Simulation summary

According to r2SCAN+rVV10, MgPuBr4 in P2/m has a m_h* along b of 3.5 m_e.

According to r2SCAN+rVV10, HgAsS2Br in P21/m has a m_h* along b of 0.10 m_e, a hole mass 18° off [101] of 4.0 m_e and a hole effective mass along [10−1] of 12 m_e.

At the r2SCAN+rVV10 level, NH4In(HPO3)2 in P63mc shows an ab-plane hole mass of 1.6 m_e.

At the r2SCAN+rVV10 level, hydrogen chloride in Cmc21 shows an effective hole mass parallel to a of 0.86 m_e, a m_h* along b of 4.2 m_e and a c-axis hole mass m_h,c of 5.3 m_e.

At the r2SCAN+rVV10 level, KC2O4N5·2H2O in P1 shows a hole effective mass at 3° from the a axis of 4.6 m_e and a hole effective mass m_h* at 7° from the b* axis of 27 m_e.

At the r2SCAN+U level, La2CoInO6 in P21/c shows a m_h* along b of 4.1 m_e, an effective hole mass parallel to a of 4.4 m_e and a m_h* (⊥ ab plane) of 8.9 m_e.

At the r2SCAN+rVV10 level, RbTl2Br4 in P2/m shows a m_h* along b of 0.74 m_e, a hole mass 8° off [10−1] of 30 m_e and a hole mass 12° off [101] of 37 m_e.

According to r2SCAN+U+rVV10, V3SeI3Br4 in P1 has a hole effective mass at 6° from the b axis of 0.74 m_e, a hole effective mass at 6° from the c* axis of 1.9 m_e and a valence-band hole effective mass at an angle of 2° to the reciprocal axis a* of 24 m_e.

At the r2SCAN+rVV10 level, Rb2OsCl4F2 in I4/mmm shows an ab-plane hole mass of 1.5 m_e.

According to r²SCAN, SrU2S5 in P21/c has a m_h* (⊥ bc plane) of 3.1 m_e, a m_h* along b of 14 m_e and a c-axis hole mass m_h,c of 42 m_e.

At the r²SCAN level, TlZnBe3F9 in P-6c2 shows an ab-plane hole mass of 17 m_e and a c-axis hole mass m_h,c of 3.6 m_e.

According to r2SCAN+rVV10, AlH5C6OCl2 in P-1 has an effective hole mass parallel to a of 1.1 m_e and a hole mass 24° off [111] of 3.0 m_e.